According to DFT (r2SCAN), TiMoSb4 [Cm] has a solar absorptivity of the opaque material of 48 %, a daylight transmission at 10 nm thickness of 18 %, a spectral width of the hyperbolic regime of 0.00 eV and an average interband contribution to Im(ε) in the 800–2500 nm range of 21.
According to DFT (r2SCAN), NaCuZrTe2S [C2/m] has a solar absorptivity of the opaque material of 65 %, a daylight transmission at 10 nm thickness of 36 %, a spectral width of the hyperbolic regime of 0.22 eV and an average interband contribution to Im(ε) in the 800–2500 nm range of 3.8.